{"compound": "cubic BN", "method": "DFT (r2SCAN)", "energy of cohesion [eV per atom]": 6.81, "measured": "cohesive energy 6.7 eV per atom (zincblende)"}
{"compound": "Co8Au", "space_group": "I4/mmm", "method": "DFT (r2SCAN)", "average Bader charge of Co [e]": 0.10, "average Bader charge of Au [e]": -0.79}
{"compound": "C5H22B11NSn", "space_group": "#2", "method": "r2SCAN+rVV10", "shortest H–C distance [Å]": 1.09, "shortest H–B distance [Å]": 1.19, "shortest N–C distance [Å]": 1.29, "shortest N–B distance [Å]": 1.55, "shortest Sn–C distance [Å]": 2.11}
{"compound": "single-layer WSe2 with a Zr3GeO8(101) [I-42m] overlayer", "method": "r2SCAN+rVV10", "remark": "an idealized interface; this method failed its lab check", "ion-clamped inverse interfacial capacitance C_i⁻¹ [m²/F]": 9.1, "clamped-ion EOT penalty [Å]": 3.2}
{"compound": "ordered Cd0.5Zn0.5S", "space_group": "#115", "system": "(100) surface, outermost layer ZnS, subsurface CdS, from the bulk band edges", "method": "hybrid DFT (HSE06)", "surface ionization potential (IP) [eV]": 6.71}
{"compound": "D022 NbPd3", "space_group": "I4/mmm", "system": "at 300 K", "method": "DFT (r2SCAN)", "50% quantile of the κ_L-weighted phonon frequency distribution [cm-1]": 112, "90% quantile of the κ_L-weighted phonon frequency distribution [cm-1]": 162}
{"compound": "Na4CdU3N8", "space_group": "#166", "system": "U on the Cd site", "method": "r2SCAN with HSE06 band edges", "remark": "Its formation energy is below zero at every Fermi level, so either the crystal takes up this defect in bulk, or a competing phase that would limit it isn't listed", "transition level (4+/3+) above E_v [eV]": 0.55, "transition level (4+/3+) below E_c [eV]": 1.73, "donor level (+/0) above E_v [eV]": 1.13, "donor level (+/0) below E_c [eV]": 1.14}
{"compound": "SrCaU2O8", "space_group": "#166", "method": "DFT (r2SCAN)", "r2SCAN gap without SOC [eV]": 2.41}